Mg3P2 (space group No. 164) by GW (G₀W₀@PBE) → calculated band gap 1.76 eV [lab value: Mg3P2 (Ia-3): band gap = 1.6 eV (approximate value)]
hexagonal La2O2S, biaxially strained by +1.6% in the (0001) plane by PBE+D3(BJ) → electron effective mass 1.03 m₀